1. Mg4AuGa intermetallic [R-3m]: DFT-r2SCAN distance to the convex hull 74 meV per atom, atomisation energy per atom 2.46 eV/atom, electronic density of states at the Fermi level N(EF) 0.36 per eV per atom, Sommerfeld parameter γ from the bare DOS at EF 5.04 mJ/(mol K²), mass density 4.57 g/cm3, ΔHf (incl. SOC) -0.285 eV/atom